Within r2SCAN+SOC, electron transport in C12H12F4O8Zn (space group P-1) is found to have a max. power factor/τ (T = 300 K) of 5.7 ×10¹⁰ W/(m K² s), a max. power factor/τ (T = 600 K) of 6.5 ×10¹⁰ W/(m K² s) and a max. power factor/τ (T = 900 K) of 5.7 ×10¹⁰ W/(m K² s). Within r2SCAN+SOC, electron transport in Ge4SeS3 (space group Pm) (remark: The undoped crystal's own electrons and holes change the coefficient by 10 μV/K or more up to 10¹⁸ per cm³ at 900 K, and the second set's often at heavier doping and lower temperature too. Those values hang on the gap, and on giving electrons and holes the same relaxation time. r2SCAN usually makes a gap too narrow. HSE06 gives these bands a gap of 1.05 eV) is found to have a max. power factor/τ (T = 300 K) of 8.1 ×10¹⁰ W/(m K² s), a max. power factor/τ (T = 600 K) of 26 ×10¹⁰ W/(m K² s) and a max. power factor/τ (T = 900 K) of 51 ×10¹⁰ W/(m K² s). Within HSE06+SOC, electrons in Ba3YInS6 (space group R-3c) is found to have a max. power factor/τ (T = 300 K) of 9.0 ×10¹⁰ W/(m K² s). Within r2SCAN+SOC, p-type carriers in antiperovskite Mg3BiN (remark: The undoped crystal's own electrons and holes change the coefficient by 10 μV/K or more up to 10¹⁸ per cm³ at 900 K, and the second set's often at heavier doping and lower temperature too. Those values hang on the gap, and on giving electrons and holes the same relaxation time. r2SCAN usually makes a gap too narrow. HSE06 gives these bands a gap of 0.80 eV) is found to have a max. power factor/τ (T = 300 K) of 4.7 ×10¹⁰ W/(m K² s), a max. power factor/τ (T = 600 K) of 12 ×10¹⁰ W/(m K² s) and a max. power factor/τ (T = 900 K) of 25 ×10¹⁰ W/(m K² s). Within HSE06+SOC, p-type carriers in Ba2Pd(PO4)2 (space group C2/m) is found to have a max. power factor/τ (T = 300 K) of 13 ×10¹⁰ W/(m K² s), a max. power factor/τ (T = 600 K) of 16 ×10¹⁰ W/(m K² s) and a max. power factor/τ (T = 900 K) of 17 ×10¹⁰ W/(m K² s). P-type carriers in RhPO4 (space group Imma) was studied in HSE06+SOC, where its max. power factor/τ (T = 300 K) equals 7.1 ×10¹⁰ W/(m K² s), its max. power factor/τ (T = 600 K) equals 10 ×10¹⁰ W/(m K² s) and its max. power factor/τ (T = 900 K) equals 12 ×10¹⁰ W/(m K² s). Within HSE06+SOC, electrons in BaAg2SiTe3Se (space group P1) is found to have a peak thermoelectric power factor per relaxation time at 300 K for a thermopower magnitude of 100 μV/K or more of 2.6 ×10¹⁰ W/(m K² s), a peak thermoelectric power factor per relaxation time at 600 K for a thermopower magnitude of 100 μV/K or more of 7.0 ×10¹⁰ W/(m K² s) and a peak thermoelectric power factor per relaxation time at 900 K for a thermopower magnitude of 100 μV/K or more of 15 ×10¹⁰ W/(m K² s). Electron transport in Ag3CuIn4Te8 (space group P-4) was studied in r2SCAN+SOC (remark: The undoped crystal's own electrons and holes change the coefficient by 10 μV/K or more up to 10¹⁸ per cm³ at 600 K and up to 10¹⁸ at 900 K, and the second set's often at heavier doping and lower temperature too. Those values hang on the gap, and on giving electrons and holes the same relaxation time. r2SCAN usually makes a gap too narrow. HSE06 gives these bands a gap of 0.77 eV), where its max. power factor/τ (T = 300 K) equals 0.82 ×10¹⁰ W/(m K² s), its max. power factor/τ (T = 600 K) equals 4.8 ×10¹⁰ W/(m K² s) and its max. power factor/τ (T = 900 K) equals 14 ×10¹⁰ W/(m K² s). Within r2SCAN+SOC, electron transport in Ba2ZrTiS6 (space group R-3m) (remark: The undoped crystal's own electrons and holes change the coefficient by 10 μV/K or more up to 10¹⁸ per cm³ at 300 K, up to 10¹⁹ at 600 K and up to 10²⁰ at 900 K, and the second set's often at heavier doping and lower temperature too. Those values hang on the gap, and on giving electrons and holes the same relaxation time. r2SCAN usually makes a gap too narrow. HSE06 gives these bands a gap of 0.64 eV) is found to have a peak thermoelectric power factor per relaxation time at 300 K for a thermopower magnitude of 100 μV/K or more of 1.9 ×10¹⁰ W/(m K² s) and a peak thermoelectric power factor per relaxation time at 600 K for a thermopower magnitude of 100 μV/K or more of 7.5 ×10¹⁰ W/(m K² s). Electron transport in SnGe2Si (space group I-42d) was studied in HSE06+SOC, where its peak thermoelectric power factor per relaxation time at 300 K for a thermopower magnitude of 100 μV/K or more equals 21 ×10¹⁰ W/(m K² s). P-type carriers in AuS (space group C2/m) was studied in r2SCAN+SOC (remark: The undoped crystal's own electrons and holes change the coefficient by 10 μV/K or more up to 10¹⁸ per cm³ at 600 K and up to 10¹⁹ at 900 K, and the second set's often at heavier doping and lower temperature too. Those values, of which some even have their sign reversed, hang on the gap, and on giving electrons and holes the same relaxation time. r2SCAN usually makes a gap too narrow. HSE06 gives these bands a gap of 1.00 eV), where its max. power factor/τ (T = 300 K) equals 12 ×10¹⁰ W/(m K² s), its max. power factor/τ (T = 600 K) equals 39 ×10¹⁰ W/(m K² s) and its max. power factor/τ (T = 900 K) equals 72 ×10¹⁰ W/(m K² s). Within r2SCAN+SOC, holes in AgGaSnTe4 (space group I-4) (remark: The undoped crystal's own electrons and holes change the coefficient by 10 μV/K or more up to 10¹⁹ per cm³ at 900 K, and the second set's often at heavier doping and lower temperature too. Those values hang on the gap, and on giving electrons and holes the same relaxation time. r2SCAN usually makes a gap too narrow. HSE06 gives these bands a gap of 0.96 eV) is found to have a peak thermoelectric power factor per relaxation time at 300 K for a thermopower magnitude of 100 μV/K or more of 3.1 ×10¹⁰ W/(m K² s) and a peak thermoelectric power factor per relaxation time at 600 K for a thermopower magnitude of 100 μV/K or more of 20 ×10¹⁰ W/(m K² s).